Simulation summary

- CdNpI6 [P-31m]: r2SCAN+rVV10 VBM-referenced center of mass of the occupied I 5p partial DOS -1.49 eV
- K2Be3SiAs4 [C222]: r2SCAN VBM-referenced center of mass of the occupied As 4p partial DOS -2.78 eV
- Rb2BaU2S7 [I4/mmm]: r2SCAN+rVV10 VBM-referenced center of mass of the occupied U 5f partial DOS -0.94 eV, 3p-projected electron count per S site in the occupied bands 4.6, VBM-referenced center of mass of the occupied S 3p partial DOS -1.91 eV
- KIn4Br5 [I4/m]: r2SCAN+rVV10 VBM-referenced center of mass of the occupied Br 4p partial DOS -2.95 eV
- CsVPS5 [P-1]: r2SCAN+rVV10 VBM-referenced center of mass of the occupied S 3p partial DOS -2.99 eV
- BaTb2Te4 [Pnma]: r2SCAN+rVV10 VBM-referenced center of mass of the occupied Te 5p partial DOS -1.99 eV
- ordered Cs0.5Li0.5AcSe2 [Cmcm]: r2SCAN+rVV10 VBM-referenced center of mass of the occupied Se 4p partial DOS -1.12 eV
- RbNaTlBi [R3m]: r2SCAN+rVV10 VBM-referenced center of mass of the occupied Bi 6s partial DOS -10.02 eV, 6p-projected electron count per Bi site in the occupied bands 4.0, VBM-referenced center of mass of the occupied Bi 6p partial DOS -1.20 eV
- K2AgUCl8 [P2/m]: r2SCAN+U VBM-referenced center of mass of the occupied U 5f partial DOS -2.29 eV, 3p-projected electron count per Cl site in the occupied bands 5.4, VBM-referenced center of mass of the occupied Cl 3p partial DOS -2.62 eV
- BaLaAuSe2S [Cmcm]: r2SCAN+rVV10 VBM-referenced center of mass of the occupied Au 5d partial DOS -3.62 eV, 4p-projected electron count per Se site in the occupied bands 4.9, VBM-referenced center of mass of the occupied Se 4p partial DOS -2.04 eV, 3p-projected electron count per S site in the occupied bands 4.9, VBM-referenced center of mass of the occupied S 3p partial DOS -2.91 eV
- La2CuAsS5 [Cmc21]: r2SCAN VBM-referenced center of mass of the occupied As 4s partial DOS -10.39 eV, 4p-projected electron count per As site in the occupied bands 2.5, 3p-projected electron count per S site in the occupied bands 4.6, VBM-referenced center of mass of the occupied S 3p partial DOS -3.23 eV
- RbGdZnS3 [Cmcm]: r2SCAN+rVV10 VBM-referenced center of mass of the occupied Zn 3d partial DOS -6.08 eV, 3p-projected electron count per S site in the occupied bands 5.0, VBM-referenced center of mass of the occupied S 3p partial DOS -1.64 eV
- Sr2InTiS5 [Cmc21]: r2SCAN VBM-referenced center of mass of the occupied S 3p partial DOS -3.29 eV
- Ba2ZnPuS5 [Cmc21]: r2SCAN+rVV10 VBM-referenced center of mass of the occupied Pu 5f partial DOS -1.22 eV, 3p-projected electron count per S site in the occupied bands 5.0, VBM-referenced center of mass of the occupied S 3p partial DOS -1.78 eV
- Rb2NaAlAs2 [Ibam]: r2SCAN+rVV10 VBM-referenced center of mass of the occupied As 4p partial DOS -1.42 eV
- HgAl2Te3Se [P1]: r2SCAN+rVV10 VBM-referenced center of mass of the occupied Te 5p partial DOS -2.05 eV, 4p-projected electron count per Se site in the occupied bands 4.7, VBM-referenced center of mass of the occupied Se 4p partial DOS -2.57 eV
- CsAsSe2 [Pbca]: r2SCAN+rVV10 VBM-referenced center of mass of the occupied Se 4p partial DOS -2.13 eV
- K4US5 [I4]: r2SCAN+rVV10 VBM-referenced center of mass of the occupied S 3p partial DOS -1.35 eV
- Bi7IrBr12 [R-3m]: r2SCAN+rVV10 VBM-referenced center of mass of the occupied Br 4p partial DOS -3.18 eV
- BiScTe3 [R3m]: r2SCAN+rVV10 VBM-referenced center of mass of the occupied Te 5s partial DOS -10.90 eV, 5p-projected electron count per Te site in the occupied bands 4.5, VBM-referenced center of mass of the occupied Te 5p partial DOS -2.49 eV
- Cs2NaLuAs2 [Ibam]: r2SCAN+rVV10 VBM-referenced center of mass of the occupied As 4s partial DOS -9.19 eV, 4p-projected electron count per As site in the occupied bands 4.4, VBM-referenced center of mass of the occupied As 4p partial DOS -1.06 eV
- CsCdCmSe3 [Cmcm]: r2SCAN+rVV10 center of gravity of occupied Cm 5f states relative to the valence band edge E_v -2.49 eV, 4p-projected electron count per Se site in the occupied bands 4.9, VBM-referenced center of mass of the occupied Se 4p partial DOS -1.59 eV
- Ag2InGaTe2Se2 [C2]: r2SCAN+rVV10 VBM-referenced center of mass of the occupied Ga 4s partial DOS -7.33 eV, 4p-projected electron count per Ga site in the occupied bands 1.8, 5s-projected electron count per Te site in the occupied bands 1.7, VBM-referenced center of mass of the occupied Te 5s partial DOS -11.16 eV, 5p-projected electron count per Te site in the occupied bands 4.4, VBM-referenced center of mass of the occupied Te 5p partial DOS -2.52 eV
- RbCeHg2I8 [P-1]: r2SCAN+U VBM-referenced center of mass of the occupied Hg 5d partial DOS -6.61 eV, 5p-projected electron count per I site in the occupied bands 5.4, VBM-referenced center of mass of the occupied I 5p partial DOS -1.60 eV
- Cs2Cu2PaS4 [C2/m]: r2SCAN+rVV10 VBM-referenced center of mass of the occupied Pa 5f partial DOS -2.05 eV, 3p-projected electron count per S site in the occupied bands 4.8, VBM-referenced center of mass of the occupied S 3p partial DOS -4.45 eV
- TiTeSe4 [Imma]: r2SCAN+rVV10 VBM-referenced center of mass of the occupied Se 4p partial DOS -2.97 eV
- Cs2CdZrS4 [Fddd]: r2SCAN+rVV10 VBM-referenced center of mass of the occupied S 3p partial DOS -1.11 eV
- Rb2CaPaSe4 [P2/m]: r2SCAN+rVV10 VBM-referenced center of mass of the occupied Se 4p partial DOS -2.77 eV
- Ag2SnTe3 [Cmc21]: r2SCAN+rVV10 VBM-referenced center of mass of the occupied Te 5s partial DOS -11.45 eV, 5p-projected electron count per Te site in the occupied bands 4.5, VBM-referenced center of mass of the occupied Te 5p partial DOS -2.83 eV
- K2AgLaCl6 [P21/c]: r2SCAN+rVV10 VBM-referenced center of mass of the occupied La 4f partial DOS -1.80 eV, 3p-projected electron count per Cl site in the occupied bands 5.6, VBM-referenced center of mass of the occupied Cl 3p partial DOS -2.26 eV
- RbCe2SbS8 [Cm]: r2SCAN+rVV10 VBM-referenced center of mass of the occupied Sb 5s partial DOS -7.80 eV, 5p-projected electron count per Sb site in the occupied bands 2.4, 3p-projected electron count per S site in the occupied bands 4.4, VBM-referenced center of mass of the occupied S 3p partial DOS -2.07 eV
- RbAgAl2Cl8 [P-3]: r2SCAN+rVV10 VBM-referenced center of mass of the occupied Cl 3p partial DOS -2.47 eV